DFT results

Calculations on Ag3CuSe2 in I4_132 with r²SCAN yield a field gradient Vzz (Se) of -6.52 ×10²¹ V/m² and a field gradient's asymmetry (Se) of 0.00.
With r2SCAN+rVV10 with HSE06 band edges, we obtain for zirconium replacing yttrium in BaYCuTe3 in Cmcm (in the growth regime where the defect forms most readily) (remark: further charges may be stable) a formation energy with Fermi level at valence band top (charge +1) of -0.29 eV, a formation energy with Fermi level at valence band top (charge 0) of 0.53 eV and a formation energy with Fermi level at valence band top (charge -1) of 2.07 eV.
Calculations on a neutral vacant sulfur site in 3R-MoS2 (3a position, fractional coordinates 0, 0, 0.25, sulfur-rich environment) with r2SCAN+rVV10 yield a formation energy of 3.06 eV.
Calculations on La5AgSe8 in I-4 with r2SCAN+rVV10 yield a hole mass (in the ab plane) of 0.93 m_e and a hole mass (along c) of 27 m_e.